Calculations on ZrNbN2 (P-6) with GGA-PBEsol yield a unit cell volume of 144.2 Å³ and a number of formula units Z of 3.
With r2SCAN+rVV10, we obtain for Ba3SbBO3 (P63/mmc) a unit cell volume of 390.7 Å³ and a number of formula units Z of 2.